Formula; Space group; Theory; Remark; Result
ScAgS2; P3m1; WC; -; "conventional cell volume (4 atoms) 80.42 Å³; volume per atom 20.11 Å³"
NbGa2O5; Pna2_1; DFT-r2SCAN; -; conventional cell volume (64 atoms) 754.6 Å³
Ru3PtTiSi5; P4mm; MACE-MPA-0 (machine-learned potential); -; "conventional cell volume 132.5 Å³; number of formula units Z 1"
Ta4WSe2; I4/mmm; r2SCAN+D4; -; "conventional cell volume (14 atoms) 260.7 Å³; volume per atom 18.62 Å³"
NiLi2BN; P4/nmm; DFT-PBE; -; "conventional cell volume 88.90 Å³; number of atoms in the cell 10; volume per atom 8.890 Å³"
BeP2; I4_1/amd; DFT-r2SCAN; -; "conventional cell volume 188.0 Å³; number of atoms in the cell 12; volume per atom 15.67 Å³"
RuPaSbAs; P4/nmm; DFT-PBE; -; "conventional cell volume 166.6 Å³; number of atoms in the cell 8"
Au6CTe; P-6m2; PET-OMat-S (machine-learned potential); -; "conventional cell volume 159.2 Å³; number of atoms in the cell 8"
Ga6Rh5Ni; C2/m; DFT-r2SCAN; -; "conventional cell volume 319.9 Å³; number of atoms in the cell 24"
Zn2CdSe3; P3m1; MACE-MPA-0 (machine-learned potential); -; "conventional cell volume 309.2 Å³; number of formula units Z 2; volume per atom 25.76 Å³"
α-Fe; -; DFT-PBEsol; -; "conventional cell volume 21.62 Å³; number of atoms in the cell 2; volume per atom 10.81 Å³"
Ni23La6; Fm-3m; DFT-r2SCAN; -; "conventional cell volume (116 atoms) 1708 Å³; volume per atom 14.72 Å³"
YAgNF; P3m1; optB88-vdW; doubtful; "conventional cell volume 68.49 Å³; number of formula units Z 1; volume per atom 17.12 Å³"
AlY3Te6; I4_1/amd; DFT-r2SCAN; -; conventional cell volume (Z = 8) 2816 Å³
NiCuAl; P3m1; DFT-PBEsol; -; conventional cell volume (3 atoms) 36.19 Å³
BiBa4Cl5; Immm; DFT-PBEsol; -; "conventional cell volume 738.5 Å³; number of atoms in the cell 20"